Calculated properties

r²SCAN gives B33 PdZr a Fermi-level density of states of 0.51 per eV per atom.
r²SCAN gives Cd<sub>2</sub>Pr (space group P6/mmm, #191) a Fermi-level density of states of 0.79 per eV per atom.
r²SCAN predicts that FeIn<sub>8</sub>La<sub>2</sub> (space group P4/mmm, #123) has a Fermi-level density of states of 0.34 per eV per atom.
r2SCAN+rVV10 predicts that MnTe<sub>4</sub>Tl<sub>2</sub>U (space group P2/m, #10) has a Fermi-level density of states of 0.23 per eV per atom.
r²SCAN predicts that CaCu<sub>3</sub>Y (space group Cmcm, #63) has a Fermi-level density of states of 0.63 per eV per atom.
r²SCAN gives CoTi2S4 (space group Fd-3m) a Fermi-level density of states of 0.42 per eV per atom.
r²SCAN predicts that AgSnSr<sub>2</sub> (space group P4/mmm, #123) has a Fermi-level density of states of 0.40 per eV per atom.
r²SCAN gives AlPtSr (space group Pbcm, #57) a Fermi-level density of states of 0.41 per eV per atom.
r²SCAN predicts that L12 Rh<sub>3</sub>Sc has a Fermi-level density of states of 0.87 per eV per atom.
r²SCAN predicts that Y2CuAl3 (space group P63/mmc) has a Fermi-level density of states of 0.50 per eV per atom.
r2SCAN+rVV10 gives Sb<sub>2</sub>Y (space group Cmce, #64) a Fermi-level density of states of 0.24 per eV per atom.
r2SCAN+rVV10 gives Ba6AgI5 (space group C2/m) a Fermi-level density of states of 0.52 per eV per atom.
r²SCAN gives Co<sub>6</sub>Fe (space group I4/mmm, #139) a Fermi-level density of states of 0.80 per eV per atom.
r²SCAN predicts that Co<sub>2</sub>Ga<sub>3</sub>Zr (space group P6/mmm, #191) has a Fermi-level density of states of 0.34 per eV per atom.
r²SCAN gives InNi<sub>2</sub>Y<sub>6</sub> (space group Immm, #71) a Fermi-level density of states of 0.83 per eV per atom.
r²SCAN gives Au<sub>4</sub>BaGa<sub>2</sub>Mg (space group R-3m, #166) a Fermi-level density of states of 0.39 per eV per atom.
r2SCAN+rVV10 predicts that Ag2CuSiTe4 (space group I-4) has a Fermi-level density of states of 0.75 per eV per atom.
r²SCAN predicts that BiCu<sub>2</sub>Pd<sub>5</sub>Sr<sub>2</sub> (space group P4/mbm, #127) has a Fermi-level density of states of 0.20 per eV per atom.
r²SCAN gives Au<sub>3</sub>Ga<sub>5</sub>Y<sub>2</sub> (space group Cmc2<sub>1</sub>, #36) a Fermi-level density of states of 0.29 per eV per atom.
r²SCAN predicts that Al<sub>4</sub>Ca<sub>5</sub> (space group C2/m, #12) has a Fermi-level density of states of 0.61 per eV per atom.
r²SCAN gives Ca<sub>2</sub>Pt<sub>3</sub>Zn (space group R-3m, #166) a Fermi-level density of states of 0.29 per eV per atom.
r²SCAN gives Mo2Cr (space group Cmcm) a Fermi-level density of states of 0.39 per eV per atom.
r²SCAN predicts that MgAu6Sn (space group P4/mmm) has a Fermi-level density of states of 0.32 per eV per atom.
r²SCAN predicts that Y6Mg23Rh (space group Fm-3m) has a Fermi-level density of states of 0.72 per eV per atom.